{"formula": "Ni5Ga3", "sg": "Pbam", "xc": "r2SCAN meta-GGA", "ħω_p (intraband, unscreened) [eV]": 3.35, "minimum unscreened ħω_p over polarizations [eV]": 3.19, "energy of the lowest plasmon mode [eV]": 17.31, "localised surface plasmon Q factor (−ε1/ε2) for 633 nm light": 0.52, "αs (opaque sample) [%]": 37, "light transmittance τv of a 10 nm layer [%]": 30}
{"formula": "As₃Ca₂GaNi₄", "sg": "P4̄m2", "xc": "r2SCAN meta-GGA", "ħω_p (intraband, unscreened) [eV]": 4.51, "minimum unscreened ħω_p over polarizations [eV]": 4.14, "energy of the lowest plasmon mode [eV]": 15.93, "localised surface plasmon Q factor (−ε1/ε2) for 633 nm light": 0.25, "αs (opaque sample) [%]": 42, "light transmittance τv of a 10 nm layer [%]": 41}
{"formula": "Cu₆NiPd", "sg": "P4/mmm", "xc": "r2SCAN meta-GGA", "ħω_p (intraband, unscreened) [eV]": 6.42, "localised surface plasmon Q factor (−ε1/ε2) for 633 nm light": 0.60, "αs (opaque sample) [%]": 32, "light transmittance τv of a 10 nm layer [%]": 27, "hyperbolic bandwidth [eV]": 0.00, "mean interband ε″ (800–2500 nm)": 28}
{"formula": "Hf4Ru7Si6", "sg": "Im-3m", "xc": "r2SCAN meta-GGA", "ħω_p (intraband, unscreened) [eV]": 1.29, "energy of the lowest plasmon mode [eV]": 21.05, "αs (opaque sample) [%]": 48, "light transmittance τv of a 10 nm layer [%]": 13, "mean interband ε″ (800–2500 nm)": 29}
{"formula": "C₃Sc₂V", "sg": "Pbam", "xc": "r2SCAN meta-GGA", "ħω_p (intraband, unscreened) [eV]": 2.54, "minimum unscreened ħω_p over polarizations [eV]": 1.96, "energy of the lowest plasmon mode [eV]": 14.54, "αs (opaque sample) [%]": 54, "light transmittance τv of a 10 nm layer [%]": 38, "hyperbolic bandwidth [eV]": 0.00}
{"formula": "V4GaC2As", "sg": "P-6m2", "xc": "r2SCAN meta-GGA", "ħω_p (intraband, unscreened) [eV]": 3.40, "minimum unscreened ħω_p over polarizations [eV]": 1.95, "energy of the lowest plasmon mode [eV]": 22.05, "αs (opaque sample) [%]": 45, "light transmittance τv of a 10 nm layer [%]": 21, "hyperbolic bandwidth [eV]": 0.00}
{"formula": "AuSbSn₂", "sg": "R3m", "xc": "r²SCAN+rVV10", "ħω_p (intraband, unscreened) [eV]": 7.16, "minimum unscreened ħω_p over polarizations [eV]": 6.09, "energy of the lowest plasmon mode [eV]": 12.80, "localised surface plasmon Q factor (−ε1/ε2) for 633 nm light": 0.95, "αs (opaque sample) [%]": 24, "light transmittance τv of a 10 nm layer [%]": 17}
{"formula": "Mo2AlB2", "sg": "P4/mbm", "xc": "r2SCAN meta-GGA", "ħω_p (intraband, unscreened) [eV]": 4.44, "minimum unscreened ħω_p over polarizations [eV]": 3.74, "energy of the lowest plasmon mode [eV]": 23.31, "αs (opaque sample) [%]": 50, "light transmittance τv of a 10 nm layer [%]": 19, "hyperbolic bandwidth [eV]": 0.00}